Simulation summary

We ran optB86b-vdW on ZrMo₂O₈ (zirconium molybdate) (C2/m, #12) and found that its net magnetic moment μ is 0.00 μB per atom.
We ran r2SCAN+rVV10 on Ag₂HgSeSiTe₃ (Cm, #8) and found that its shear modulus of elasticity is 11.4 GPa, its modulus of elasticity in tension is 31.0 GPa, its Poisson's ratio (μ) is 0.37, its mass density is 6.42 g cm⁻³, its bulk modulus under hydrostatic loading is 38.2 GPa and its universal elastic anisotropy (A_U) is 1.7.
We ran r2SCAN+rVV10 on Pt(111) on GeO2(0001) (quartz structure) (remark: this method failed a lab check: a work of adhesion's change between two substrates) and found that its work of interfacial separation per unit area is 0.470 J/m2, its work of adhesion (capped at twice the metal surface energy) is 0.468 J/m2 and its contact angle (CA) is 141 degrees.
When InAlAs₂(001) covered by Hf₂Pd is calculated with r2SCAN with HSE06 band edges (remark: this method failed its lab check), the n-type Schottky barrier height is 0.51 eV and the p-type Schottky barrier height is 0.85 eV.
When As₃Rb₂ (Fmmm, #69) is calculated with r2SCAN+rVV10 (remark: without LO-TO splitting), the top zone-centre optical mode is 288 cm-1.
When negative charge carriers (e⁻) in C₄H₇ClN₂Na₂O₄S (Imma, #74) is calculated with r2SCAN with spin–orbit coupling, the thermopower at 300 K for a doping level of 1e+18 cm⁻³ is -626 μV K⁻¹, the thermopower at 300 K for a doping level of 1e+19 cm⁻³ is -428 μV K⁻¹, the thermopower at 300 K for a doping level of 1e+20 cm⁻³ is -230 μV K⁻¹ and the thermopower at 300 K for a doping level of 1e+21 cm⁻³ is -58 μV K⁻¹.
We ran rVV10 on C₁₆H₁₁BrO (P2₁/c, #14) (at 1 gigapascals) and found that its computed smallest valence-to-conduction band gap at the same k-point is 1.759 eV.
When C₈CrTi₇ (Fm3̄m, #225) is calculated with r²SCAN, the mass density is 5.03 g cm⁻³, the formation energy ΔE_cp relative to the most competing phases is 32 meV/atom, the cohesive energy per atom is 6.90 eV/atom and the DOS(E_F) is 0.34 per eV per atom.
We ran r²SCAN on Al₂Pt₂Sr (I4/mmm, #139) and found that its ratio of absorption cross-section to particle volume for a small sphere suspended in water at wavelengths of 400 to 700 nm is 31 μm²/μm³ and its ratio of absorption cross-section to particle volume for a small sphere suspended in water at wavelengths of 700 to 1350 nm is 4.1 μm²/μm³.
When AlAsSeZn (R3m, #160) is calculated with r²SCAN, the energy above the convex hull is 1 meV/atom, the cohesive energy per atom is 3.35 eV/atom and the mass density is 4.49 g cm⁻³.
We ran r²SCAN on PbFCl-type FNdSe and found that its mean Bader basin volume V_Bader of Nd is 17.4 Å^3, its mean Bader basin volume V_Bader of Se is 28.8 Å^3 and its mean Bader basin volume V_Bader of F is 12.2 Å^3.
We ran r2SCAN shifted to the HSE06 gap on Cr₂FeSe₄ (C2/m, #12) and found that its refractive index approximately perpendicular to (001) at a wavelength of 589 nm is 4.36 and its refractive index along the b axis at 589 nm is 4.58.
We ran r2SCAN with spin–orbit coupling on Sn₄SrTe₅ (Immm, #71) (remark: The undoped crystal's own electrons and holes change the coefficient by 10 μV/K or more up to 10¹⁸ per cm³ at 600 K and up to 10¹⁹ at 900 K, and the second set's often at heavier doping and lower temperature too. Those values hang on the gap, and on giving electrons and holes the same relaxation time. r2SCAN usually makes a gap too narrow. HSE06 gives these bands a gap of 0.48 eV) and found that its thermoelectric power of the undoped crystal parallel to the c axis at 300 K is 144 μV K⁻¹, its thermoelectric power of the undoped crystal parallel to the c axis at 600 K is 71 μV K⁻¹ and its thermoelectric power of the undoped crystal parallel to the c axis at 900 K is 9 μV K⁻¹.
When Ba4PdPtBr2 (P2/m) is calculated with r2SCAN+rVV10, the Fermi-level density of states g(E_F) in the presence of SOC is 0.65 per eV per atom.
When the (010) surface of K3SmAs2S8 (C2/c) (ending in K2S2 (out of K3S2) over 2 As, from the bulk band edges) is calculated with r2SCAN+rVV10 (remark: 4f levels left out), the surface ionization energy is 4.77 eV.
When Ca₃Si₃Zn₂ (Cmcm, #63) is calculated with r²SCAN, the mean Bader basin volume V_Bader of Ca is 14.6 Å^3, the mean Bader basin volume V_Bader of Zn is 20.8 Å^3 and the mean Bader basin volume V_Bader of Si is 29.7 Å^3.